Simulation summary

Within HSE06+SOC, hole carriers in BaBiO5As [P-1] is found to have a peak thermoelectric power factor per relaxation time at room temperature of 7.6 ×10¹⁰ W/(m K² s), a peak thermoelectric power factor per relaxation time at 600 K of 16 ×10¹⁰ W/(m K² s) and a peak thermoelectric power factor per relaxation time at 900 K of 20 ×10¹⁰ W/(m K² s).
Hole carriers in Nb3TiO6 [R-3] was studied in r²SCAN+U+SOC (remark: The undoped crystal's own electrons and holes change the coefficient by 10 μV/K or more up to 10¹⁸ per cm³ at 600 K and up to 10²⁰ at 900 K, and the second set's often at heavier doping and lower temperature too. Those values hang on the gap, and on giving electrons and holes the same relaxation time. HSE06 gives these bands a gap of 1.36 eV), where its peak thermoelectric power factor per relaxation time at room temperature equals 9.6 ×10¹⁰ W/(m K² s), its peak thermoelectric power factor per relaxation time at 600 K equals 16 ×10¹⁰ W/(m K² s) and its peak thermoelectric power factor per relaxation time at 900 K equals 16 ×10¹⁰ W/(m K² s).
Hole carriers in Na2BO3H [Pnma] was studied in HSE06+SOC, where its peak thermoelectric power factor per relaxation time at room temperature equals 17 ×10¹⁰ W/(m K² s), its peak thermoelectric power factor per relaxation time at 600 K equals 25 ×10¹⁰ W/(m K² s) and its peak thermoelectric power factor per relaxation time at 900 K equals 26 ×10¹⁰ W/(m K² s).
Electrons in Li3SbO4 [P2/c] was studied in r²SCAN+SOC, where its peak thermoelectric power factor per relaxation time at room temperature equals 3.1 ×10¹⁰ W/(m K² s), its peak thermoelectric power factor per relaxation time at 600 K equals 8.5 ×10¹⁰ W/(m K² s) and its peak thermoelectric power factor per relaxation time at 900 K equals 15 ×10¹⁰ W/(m K² s).
Within HSE06+SOC, hole carriers in Li5NBr2 [Immm] (remark: The holes are so heavy that they may hop rather than move in bands, which the calculation assumes) is found to have a peak thermoelectric power factor per relaxation time at room temperature of 18 ×10¹⁰ W/(m K² s), a peak thermoelectric power factor per relaxation time at 600 K of 22 ×10¹⁰ W/(m K² s) and a peak thermoelectric power factor per relaxation time at 900 K of 23 ×10¹⁰ W/(m K² s).
Within r²SCAN+SOC, conduction electrons in SnPb7Te8 [Fm-3m] (remark: The undoped crystal's own electrons and holes change the coefficient by 10 μV/K or more up to 10¹⁸ per cm³ at 300 K, up to 10¹⁹ at 600 K and up to 10¹⁹ at 900 K, and the second set's often at heavier doping and lower temperature too. Those values hang on the overlap, and on giving electrons and holes the same relaxation time. r2SCAN can close a real gap. HSE06 gives these bands no gap) is found to have a peak thermoelectric power factor per relaxation time at room temperature of 5.4 ×10¹⁰ W/(m K² s), a peak thermoelectric power factor per relaxation time at 600 K of 23 ×10¹⁰ W/(m K² s) and a peak thermoelectric power factor per relaxation time at 900 K of 54 ×10¹⁰ W/(m K² s).
Within r²SCAN+SOC, hole carriers in In2Ca2O5 [Ima2] is found to have a peak thermoelectric power factor per relaxation time at room temperature of 8.5 ×10¹⁰ W/(m K² s), a peak thermoelectric power factor per relaxation time at 600 K of 16 ×10¹⁰ W/(m K² s) and a peak thermoelectric power factor per relaxation time at 900 K of 22 ×10¹⁰ W/(m K² s).